Calculated properties

Q: What does r2SCAN with HSE06 band edges give for the O_{i} defect in Ga1 La3 O6 (Cmc21, orthorhombic) (growth conditions most conducive to defect formation) (remark: further charges may be stable)?
A: The ΔH_f (E_F = E_VBM + E_g/2) is 1.29 eV.